Calculated properties

| crystal | space group | method | result |
|---|---|---|---|
| I10OsY6 | No. 2 | r2SCAN+rVV10 | first-neighbor distance r(Y–Os) 2.55 angstrom; first-neighbor distance r(Y–I) 2.99 angstrom |
| CaCuO7P2 | No. 2 | r²SCAN | first-neighbor distance r(P–O) 1.50 angstrom; first-neighbor distance r(Cu–O) 1.93 angstrom; first-neighbor distance r(Ca–O) 2.31 angstrom |
| MgSnY | No. 62 | r²SCAN | first-neighbor distance r(Mg–Sn) 2.89 angstrom; first-neighbor distance r(Y–Sn) 3.18 angstrom |
| Ba2Mn(AsO4)2 | P-1 | r2SCAN+U | first-neighbor distance r(As–O) 1.69 angstrom; first-neighbor distance r(Mn–O) 2.10 angstrom; first-neighbor distance r(Ba–O) 2.69 angstrom |